First-principles data

NbAu (No. 123) was studied in PBEsol+DMFT, where its electronic specific heat coefficient equals 4.848 mJ/(mol K²).